ordered CdAs0.25P1.75 (space group P2) / GGA-PBEsol / orientation-averaged linear thermal expansion coefficient αL(300 K): 7.616 10⁻⁶/K / Grüneisen constant γ at 300 K: 0.701 / Cp (300 K): 67.11 J/(mol K) / S at 298.15 K: 94.23 J/(mol K)